Computed values

crystal & space group & method & absorption of a small sphere in water (400 to 700 nm) [μm²/μm³] & absorption of a small sphere in water (700 to 1350 nm) [μm²/μm³] \\
\hline
Ta$_{3}$VCr$_{8}$ & P3m1, #156 & r²SCAN & 7.6 & 3.0 \\
Y$_{3}$PtIn$_{3}$Si$_{2}$ & P-62m, #189 & r²SCAN & 11 & 4.1 \\
Au$_{4}$InSb & P2/c, #13 & r²SCAN & 17 & 2.8 \\
BaCa & Pmma, #51 & r²SCAN & 46 & 9.6 \\
Hf3Pd12Ag & P4/mmm & r²SCAN & 8.7 & 4.0 \\
TaNb$_{3}$Ga$_{2}$B$_{2}$ & P3m1, #156 & r²SCAN & 10 & 5.2 \\
Sc$_{3}$Pd$_{5}$Ag & P6$_{3}$/mcm, #193 & r²SCAN & 16 & 9.4 \\
Y$_{4}$Ga$_{6}$Al$_{7}$ & Im-3m, #229 & r²SCAN & 11 & 3.1 \\